Simulation summary

formula & space group & method & remark & E_f [eV per atom] & measured \\
\hline
KTi4S8 & I4/m & r²SCAN+rVV10 & - & -1.56 & - \\
LiCaC₂N & Cm & r2SCAN & - & -0.52 & - \\
BeGeN₂ & Pna2₁ & r2SCAN & - & -0.76 & - \\
Na2MgSiS4 & I-4 & r2SCAN & - & -1.29 & - \\
InB₃N₄ & P-43m & PET-OMAD-S (machine-learned potential) & - & -0.34 & - \\
ZrPdBi & F-43m & PBE & - & -0.42 & - \\
TlVO₂(TeO₃) & Pna2₁ & r2SCAN & - & -1.72 & - \\
Cs₂GeCl₆ (cesium hexachlorogermanate) & Fm-3m & PBEsol & - & -1.49 & formation enthalpy -1451 kJ/mol (single crystal, 298 K) \\
RbAgUSe3 & Cmcm & PBE & - & -1.03 & - \\
Nb₇Ru & Im-3m & PBE & - & -0.11 & - \\
CePd₄In₃ & P4/mmm & PBE & - & -0.54 & - \\
TaNb₂Os₄Ir & P2/m & r2SCAN & - & -0.30 & - \\
GdBe₂GeSi & I4mm & r2SCAN & - & -0.34 & - \\
ZrIn & P4/nmm & MACE-MPA-0 (machine-learned potential) & - & -0.14 & - \\
K₃AsSe₃ & P2₁3 & r²SCAN+rVV10 & - & -1.07 & - \\
NaUO2Cl2 & Amm2 & r2SCAN & - & -2.73 & - \\
Cs₃Bi₂F₉ & R-3m & r²SCAN+rVV10 & - & -2.65 & - \\
Rh₂IrZnAl₂ & P4/mmm & r2SCAN & - & -0.94 & - \\
A15 Zr₃Au & - & MS2 & doubtful: it includes the strain energy of another functional's geometry & -0.38 & - \\
Li₉Y & R-3m & PBEsol & - & 0.05 & - \\
tetragonal lanthanum dicarbide & - & PBE & - & -0.25 & formation enthalpy -17 kcal/mol (298 K) \\
ZrTiSi2 & Cmmm & PW91 & doubtful: it includes the strain energy of another functional's geometry & -0.49 & - \\
Li₃SbS₄ (lithium thioantimonate) & I-42m & HSE06 & - & -0.95 & - \\
LiLaHoAl & F-43m & r2SCAN & - & -0.22 & - \\
Ca2Co15Br2 & P-3 & r2SCAN & - & -0.28 & - \\
Ca2MgAsI3 & P3m1 & HSE06+D3 & - & -1.47 & - \\
TlSrCl₃ & Pnma & r²SCAN+rVV10 & - & -2.20 & - \\
La₂MnGaO₆ & C2/m & r2SCAN & - & -2.96 & - \\
LaThNi4 & P4/nmm & PBEsol & - & -0.35 & - \\
S3Cl & P-1 & r²SCAN+D4 & - & -0.01 & - \\
LiMn₃Se₄ & I-42m & r2SCAN & - & -0.93 & - \\
Y3PdAl5 & P-62m & r2SCAN & - & -0.71 & - \\